First-principles data

Calculations on IrAgS2 (R-3m) with vdW-DF3-opt1 yield a theoretical minimum direct energy gap of 0.274 eV. Calculations on Al5GaBa5 (P-6m2) with r2SCAN yield a shear modulus of 17.1 GPa, an elastic modulus (E) of 42.8 GPa, a lateral contraction ratio ν of 0.25, a theoretical density of 4.17 g/cm³, a B of 28.5 GPa and a universal anisotropy of 0.13. With r2SCAN+rVV10 with HSE06 band edges, we obtain for Sn on In's site in InAlTe3 (Cc) an E_ZPL (hole capture, initial charge 0) of 0.81 eV, a Franck-Condon shift d_FC for capture of a hole by a center of charge 0 of 0.29 eV, a ⟨ħω⟩ (h⁺ capture, initial q = 0) of 17 meV, a lower-bound Huang-Rhys factor for capture of a hole by the defect with charge 0 of 16.4, a classical barrier height E_b for nonradiative h⁺ capture at q = 0 of 0.25 eV and a photoluminescence peak energy for radiative recombination of a valence-band hole with the defect in charge state 0 of 0.53 eV. With r2SCAN+U, we obtain for MnCuAg2O4 (P2/m) (for T = 600 K) a κ_L ∥ a (within one 100 nm grain) of 2.5 W m-1 K-1, a lattice thermal conductivity along the b axis within a single 100 nm grain of 7.7 W m-1 K-1 and an intragranular κ_lat along the c axis (grain size 100 nm) of 4.6 W m-1 K-1.